compound & space group & case & method & remark & result \\
\hline
BeS & P4$_2$/mnm, tetragonal & - & DFT-r2SCAN & - & EFG tensor eigenvalue V$_{zz}$ for Be -0.079 ×10²¹ V/m²; Be quadrupolar asymmetry parameter η$_Q$ 0.74; magnitude of C$_Q$(Be) 0.101 MHz; highest zero-field quadrupole resonance frequency of the Be nuclei 0.055 MHz; EFG tensor eigenvalue V$_{zz}$ for S -2.08 ×10²¹ V/m²; S quadrupolar asymmetry parameter η$_Q$ 0.66 \\
Li$_{11}$AgZr$_4$Nb$_4$Te$_8$O$_{48}$ & P1, triclinic & - & r²SCANh & - & computed E$_{gap}$ 2.82 eV \\
Fe$_6$GaGe & P$\bar{6}$m2, hexagonal & neutral missing Fe atom (site 2 of 2), supercell of 24 atoms & HISS & doubtful: the cells may be in different spin or electronic states, so their differences needn't come from the stated change & average DOS within approximately ±0.4 eV of the Fermi level 0.291 states/eV per atom; spin polarisation in the vicinity of the Fermi level -21.85 %; total spin magnetic moment of the cell 46.88 μ_B; largest on-site spin moment 3.010 μ_B \\
GdTe$_2$ & P4/nmm, tetragonal & +2% uniaxial strain parallel to [001] & DFT-PBEsol & - & computed E$_{gap}$ 0.00 eV \\